According to HSE06 with spin-orbit coupling where it matters, averaged at 300 K, over all directions, tetragonal Ca$_2$BiBr in #141 (carriers: holes) has a mean hole mass in HSE06 of 0.61 mₑ.

At the HSE06 with spin-orbit coupling where it matters, averaged at 300 K, over all directions level, Ba2YAlTe5 in Cmc21 shows a mean hole mass in HSE06 of 0.55 mₑ.